Compound & Space group & System & Functional & Remark & Result & observed \\
\hline
SrCa3Ag6Ga2 & R3m & - & PET-OMat-S (machine-learned potential) & - & frequency of the lowest Γ-point optical mode (negative values denote imaginary frequencies) 44.90 cm-1 & - \\
monoclinic NbNa$_3$F$_7$ & No. 8 & - & r2SCAN meta-GGA & - & energy above the convex hull 8 meV atom⁻¹; cohesive energy (E$_{coh}$) 4.60 eV/atom; density 3.30 g cm⁻³ & - \\
cubic InPtCoSc & No. 216 & - & r2SCAN meta-GGA & - & electronic density of states at the Fermi level N(E$_F$) 0.27 per eV per atom & - \\
orthorhombic AlBiO$_4$ & No. 65 & - & r2SCAN meta-GGA & - & computed E$_{gap}$ 0.44 eV & - \\
orthorhombic MgDyCsTe$_3$ & No. 63 & - & r²SCAN+rVV10 & 4f levels left out & computed minimum direct band gap 2.11 eV; computed band gap with SOC 1.73 eV; computed minimum direct band gap with spin-orbit coupling 1.85 eV & - \\
monoclinic AuAg$_2$Mg$_2$ & No. 12 & - & r2SCAN meta-GGA & metallic, and in good metals electrons carry most of the heat & B/G 2.80; longitudinal sound velocity v$_L$ 3.81 km s⁻¹; transverse sound velocity 1.87 km s⁻¹; average sound speed v$_{avg}$ 2.10 km s⁻¹; Debye temperature 240 K; κ$_{min}$ 0.62 W m⁻¹ K⁻¹ & - \\
trigonal SrZrAs$_2$O$_8$ & No. 164 & - & r2SCAN meta-GGA & - & B/G 1.95; longitudinal sound velocity v$_L$ 5.49 km s⁻¹; transverse sound velocity 3.03 km s⁻¹; average sound speed v$_{avg}$ 3.37 km s⁻¹; Debye temperature 405 K; κ$_{min}$ 1.0 W m⁻¹ K⁻¹ & - \\
HfO2 & Pca21 & Y on Hf's site next to a vacancy of O & HSE06 hybrid DFT & shallow levels aren't counted & highest stable charge state q$_{max}$ 2 e; most negative thermodynamically stable charge state -3 e & - \\
1T-ZrTe$_2$ & No. 164 & - & r²SCAN+rVV10 & - & modulus of elasticity in shear 20.5 GPa; elastic modulus 49.2 GPa; Poisson's ratio 0.20; density 6.20 g cm⁻³; bulk modulus 25.6 GPa; universal anisotropic index 1.1 & density = 6.38 g/cm³ \\
tetragonal In$_4$IrSc$_5$ & No. 123 & - & PET-OMat-S (machine-learned potential) & - & volume per atom 21.4 Å3/atom & - \\
monoclinic Al$_2$Ni$_4$La$_2$Ca & No. 12 & - & r2SCAN meta-GGA & - & average net Bader charge per Ca atom 1.36 e; average net Bader charge per La atom 1.17 e; average net Bader charge per Ni atom -1.43 e; average net Bader charge per Al atom 1.00 e & - \\
monoclinic Cu$_7$Rh$_3$La$_2$ & No. 10 & - & r2SCAN meta-GGA & - & color coordinate L* 82; a* 0.00; CIELAB yellow-blue coordinate b* 5; C* 5 & - \\